Calculated properties

When lithium palladium chromium fluoride (LiPdCrF6) (#102) is calculated with r2SCAN+U, the cell volume is 210.6 Å³ and the number of formula units Z is 2.
We ran SevenNet-l3i5 (machine-learned potential) on Zr4CuSe4S4 (#216) and found that its cell volume (52 atoms) is 1195 Å³.
When titanium oxide (TiO2) (#62) is calculated with revTPSS, the unit cell volume is 204.9 Å³ and the number of atoms in the cell is 12.
When sodium palladium telluride (Na2PdTe2) (#71) is calculated with DFT (r2SCAN), the volume of the unit cell (10 atoms) is 274.4 Å³.
When Au is calculated with PW91, the cell volume (4 atoms) is 72.93 Å³.
We ran GFN1-xTB (tight binding) on NaAg4Cl5 (I4/mmm) and found that its unit-cell volume is 423.7 Å³ and its number of atoms in the cell is 20.
When indium gallium phosphide (InGa2P3) (#156) is calculated with GFN1-xTB (tight binding), the unit cell volume (6 atoms) is 140.7 Å³.
When barium calcium oxide (BaCa3O4) (#123) is calculated with DFT (LDA), the volume of the conventional unit cell is 121.4 Å³ and the number of formula units Z is 1.
We ran DFT (r2SCAN) on Y3Se3S (#214) and found that its volume of the conventional unit cell (Z = 8) is 1468 Å³ and its volume per atom is 26.21 Å³.
When La2Zr2As2O3 (#139) is calculated with DFT (r2SCAN), the unit cell volume (Z = 2) is 350.5 Å³.
We ran PET-MAD-S 1.6+D3(BJ) (machine-learned potential) on matlockite-type BaFCl (P4/nmm) and found that its unit-cell volume is 138.7 Å³, its number of formula units Z is 2 and its volume per atom is 23.12 Å³.
We ran vdW-DF3-opt1 on GeS (Cmc21) and found that its volume of the conventional unit cell (8 atoms) is 162.1 Å³.